Task: estimate the B3LYP result for monoclinic Pb2SiO4 in P21/c (remark: without LO-TO splitting).
Answer: top zone-centre optical mode 899 1/cm

Q: What does DFT (r2SCAN) give for tetragonal Mo2FeB2 in P4/mbm (remark: without LO-TO splitting)?
A: The top zone-centre optical mode is 745 1/cm.

Task: estimate the hybrid DFT (HSE06) result for half-Heusler TiPdGe (remark: without LO-TO splitting).
Answer: top zone-centre optical mode 251 1/cm

Q: What does PET-OMat-S (machine-learned potential) give for tetragonal Nb5In in P4/mmm (+3.6% biaxial strain in the (001) plane, other dimensions held) (remark: without LO-TO splitting)?
A: The top zone-centre optical mode is 194 1/cm.

Q: What does DFT (r2SCAN) give for rhombohedral HgGa4P4Te in R3m (remark: without LO-TO splitting)?
A: The top zone-centre optical mode is 370 1/cm.

Task: estimate the PET-MAD-S 1.6 (machine-learned potential) result for orthorhombic LuPb in Cmcm (remark: without LO-TO splitting).
Answer: top zone-centre optical mode 125 1/cm

Task: estimate the DFT-PBEsol result for cubic Fe3Se4 in Fd-3m (at 5 GPa) (remark: doubtful; without LO-TO splitting).
Answer: top zone-centre optical mode 348 1/cm

Q: What does PET-MAD-S 1.6 (machine-learned potential) give for tetragonal In2Al3As4Sb in I-4m2 (remark: without LO-TO splitting)?
A: The top zone-centre optical mode is 366 1/cm.

Task: estimate the DFT (r2SCAN) result for YGaO3 in C2/c (remark: without LO-TO splitting).
Answer: top zone-centre optical mode 737 1/cm

Q: What does DFT-PBEsol give for tetragonal MoIr2Al in P4/mmm (remark: without LO-TO splitting)?
A: The top zone-centre optical mode is 370 1/cm.

Task: estimate the SevenNet-l3i5 (machine-learned potential) result for cubic Sr2BiTaO6 in Fm-3m (remark: without LO-TO splitting).
Answer: top zone-centre optical mode 801 1/cm

Q: What does DFT-PBEsol give for monoclinic Ag2CdSiSSe3 in Cm (+2% biaxial strain in the (001) plane, other dimensions held) (remark: without LO-TO splitting)?
A: The top zone-centre optical mode is 440 1/cm.